{"formula": "orthorhombic InBF4", "sg": "No. 62", "xc": "r2SCAN", "phonon entropy Sph(50 K) [J/(mol K)]": 49.8, "phonon entropy Sph(100 K) [J/(mol K)]": 95.4, "phonon entropy Sph(200 K) [J/(mol K)]": 153.0, "phonon entropy Sph(298 K) [J/(mol K)]": 193.8, "phonon entropy Sph(600 K) [J/(mol K)]": 279.6, "phonon entropy Sph(1000 K) [J/(mol K)]": 351.0}
{"formula": "tetragonal GaAgO2", "sg": "No. 122", "xc": "r2SCAN", "heat capacity at 50 K and constant volume [J/(mol K)]": 26.4, "heat capacity at 100 K and constant volume [J/(mol K)]": 45.2, "heat capacity at 200 K and constant volume [J/(mol K)]": 68.0, "heat capacity at 298 K and constant volume [J/(mol K)]": 80.4, "heat capacity at 600 K and constant volume [J/(mol K)]": 93.6, "heat capacity at 1000 K and constant volume [J/(mol K)]": 97.6}